Simulation summary

With DFT (r2SCAN), we obtain for Schottky disorder (per vacancy pair) in magnesium oxide (MgO) (remark: not checked against measurements) a formation energy with the defects far apart and fully ionised of 6.85 eV. With DFT (r2SCAN), we obtain for an Al-on-In substitution (Al_{In}) in non-crystalline In2O3 (site-averaged, E_F at VBM, μ from fcc Al and tetragonal In) (remark: the same calculation in HSE06 failed its lab check; a learned potential made the glass) a defect formation energy (q = +1) of -3.21 eV and a defect formation energy (q = 0) of -3.28 eV.